Computed values

| Formula | Symmetry | Functional | Result |
|---|---|---|---|
| Ruddlesden-Popper K3Mn2F7 | - | r²SCAN+U | largest atomic magnetic moment 4.22 μB; Js 0.00 T; FM stabilisation energy against the most favourable competing order -28 meV per magnetic atom |
| Na5Cr2Nb3O10 | P3m1 | r²SCAN | net magnetization 0.00 Bohr magnetons per atom |
| CuBr:Li (N_Li = 10^15 cm⁻³, T_growth = 150 °C, anion share = 1) | - | VASP (PBEsol with hybrid band edges) | log10 of the free hole concentration p in cm⁻³ 15.38; log₁₀(compensating charge density/cm⁻³) 18.91; chemical potential excess over saturation -0.581 eV |
| TmFeNi3B4 | Pmn21 | GGA-PBE | ρ_calc 8.37 g/cc; density of states at the Fermi energy 0.46 per eV per atom |